First-principles data

Calculations on AgSb4Se7 in No. 164 with r2SCAN+rVV10 yield a band centre from the Fermi level (filled shells, Se 4p) of -3.10 eV.
Calculations on AcPdSb (actinium palladium antimonide) in No. 194 with r2SCAN+rVV10 yield a band centre from the Fermi level (filled shells, Sb 5s) of -10.01 eV, an electrons per atom (filled shells, Sb 5p) of 3.6 and a band centre from the Fermi level (filled shells, Sb 5p) of -3.19 eV.
Calculations on Ba7Ga4Sb9 (barium gallium antimonide) in No. 59 with r2SCAN+rVV10 yield a band centre from the Fermi level (filled shells, Sb 5s) of -8.98 eV, an electrons per atom (filled shells, Sb 5p) of 4.2 and a band centre from the Fermi level (filled shells, Sb 5p) of -2.08 eV.
With r2SCAN+rVV10, we obtain for intermetallic MgInBi in No. 216 a band centre from the Fermi level (filled shells, Bi 6p) of -2.63 eV.
With r2SCAN+rVV10, we obtain for Tl4VSe4 (thallium vanadium selenide) in No. 121 a band centre from the Fermi level (filled shells, Se 4p) of -3.06 eV.
Calculations on ZrScCSe in No. 186 with DFT (r2SCAN) yield a band centre from the Fermi level (filled shells, Se 4p) of -4.28 eV.
With r2SCAN+rVV10, we obtain for Rb2Pt3CmS6 in No. 69 a band centre from the Fermi level (filled shells, Cm 5f) of -2.27 eV, an electrons per atom (filled shells, S 3p) of 4.6 and a band centre from the Fermi level (filled shells, S 3p) of -2.92 eV.
With r2SCAN+rVV10, we obtain for Ag3CeBr2Cl6 in No. 12 a band centre from the Fermi level (filled shells, Br 4p) of -2.12 eV, an electrons per atom (filled shells, Cl 3p) of 5.4 and a band centre from the Fermi level (filled shells, Cl 3p) of -2.88 eV.
With DFT (r2SCAN), we obtain for In4AsS3 in No. 139 a band centre from the Fermi level (filled shells, As 4p) of -3.52 eV, an electrons per atom (filled shells, S 3p) of 4.6 and a band centre from the Fermi level (filled shells, S 3p) of -4.19 eV.
Calculations on Li4CuPu3S8 (lithium copper plutonium sulfide) in No. 166 with DFT (r2SCAN) yield a band centre from the Fermi level (filled shells, S 3p) of -2.86 eV.
With DFT (r2SCAN), we obtain for TlCu2MnS4 (thallium copper manganese sulfide) in No. 121 a band centre from the Fermi level (filled shells, Mn 3d) of -3.01 eV, an electrons per atom (filled shells, S 3p) of 4.8 and a band centre from the Fermi level (filled shells, S 3p) of -3.60 eV.
Calculations on Cs3Np3SnSe8 (cesium neptunium tin selenide) in No. 166 with r2SCAN+rVV10 yield a band centre from the Fermi level (filled shells, Sn 5s) of -6.24 eV, an electrons per atom (filled shells, Sn 5p) of 1.8, an electrons per atom (filled shells, Se 4p) of 4.7 and a band centre from the Fermi level (filled shells, Se 4p) of -2.61 eV.